crystal, space group, method, aggregate compressional wave velocity VP [km/s], transverse wave speed cT in a polycrystalline solid [km/s], θD from the mean sound velocity [K]
GaAl3Fe2, Fd-3m, SevenNet-l3i5 (machine-learned potential), 5.872, 2.998, 418.8
LaTeF, P4/nmm, GGA-PBEsol, 4.269, 2.346, 275.1
BeGaB, F-43m, SevenNet-l3i5 (machine-learned potential), 7.095, 2.452, 381.9
PtIrNb6, Pm-3, HSE, 5.720, 3.050, 394.9
Sn3CdSe4, Pm-3m, r²SCAN, 3.899, 2.154, 240.7
TiWTa, Amm2, GGA-PBEsol, 4.645, 2.281, 300.1
rock-salt YO, -, PET-OMat-S (machine-learned potential), 6.129, 3.651, 500.1
AuSr2Sb, Fm-3m, PET-OMAD-S (machine-learned potential), 3.239, 1.851, 199.0
Ga3In2P4Sb, Cm, PET-OMAD-S (machine-learned potential), 4.824, 2.691, 310.6
Pd4La2Mg3Li, C222, GGA-PBEsol, 3.858, 1.715, 210.7
half-Heusler BiPtLa, F-43m, PET-OMAD-S (machine-learned potential), 3.239, 1.649, 183.1
Mo3CrV6, Amm2, GGA-PBEsol, 6.068, 2.495, 354.1
Pt3NiRu4P4, P-43m, GGA-PBEsol, 5.776, 2.929, 406.6
AlInBP3, Pmn21, GGA-PBEsol, 6.610, 3.771, 472.5
Al2Ga2PSb3, Cm, GGA-PBEsol, 4.735, 2.686, 298.2
AgPd3Al3, Imm2, GGA-PBEsol, 4.793, 2.104, 287.6